Calculated properties

Compound  Symmetry  System  Method  Remark  Result
hexagonal ScTlS$_{2}$  P6$_{3}$/mmc  substitutional Sn impurity at the Sc site (SnSc), dopant: Sn, 12.5%  PBE0  doubtful  net spin magnetization integrated over the cell 0.500 Bohr magnetons; maximum site-projected spin moment 0.124 Bohr magnetons
C15 TiCo$_{2}$  -  substitutional Mo impurity at the Ti site (MoTi), on 1 of 8 sublattice sites  PBEsol  doubtful  net spin magnetization integrated over the cell 1.863 Bohr magnetons
rhombohedral LiAgTa$_{2}$O$_{6}$  R3  neutral Ta-on-Ag antisite defect (TaAg), 40 atoms per supercell  PBEsol  doubtful: the moment doesn't fit the electron count, so bands are partly filled on this k-mesh  net spin magnetization integrated over the cell 0.718 Bohr magnetons; maximum site-projected spin moment 0.115 Bohr magnetons
MgZnTe2  P3m1  As substituting for Te (site 5 of 6), 5.56% As  PBEsol  doubtful  net spin magnetization integrated over the cell 0.470 Bohr magnetons; maximum site-projected spin moment 0.090 Bohr magnetons